| Crystal | Functional | Remark | κ_AF at 300 K [W/m-K] | Thermal diffusivity D at T = 300 K [mm²/s] |
|---|---|---|---|---|
| Al0.88Si0.12O1.213N0.231 glass | r²SCAN+rVV10 | a learned potential made the glass; this method failed its lab check; its conductivities tend to be low | 1.42 | 0.604 |
| 37.1Al2O3-48.5SiO2-14.4P2O5 glass (mol%) | r²SCAN+rVV10 | a learned potential made the glass; this method failed its lab check; its conductivities tend to be low | 0.959 | 0.501 |
| 83In2O3-5.7Ga2O3-11.3SiO2 glass (mol%) | r²SCAN+rVV10 | a learned potential made the glass; this method failed its lab check; its conductivities tend to be low | 0.762 | 0.312 |
| 51TiO2-49MgO glass (mol%) | r²SCAN+rVV10 | a learned potential made the glass; this method failed its lab check; its conductivities tend to be low | 1.34 | 0.496 |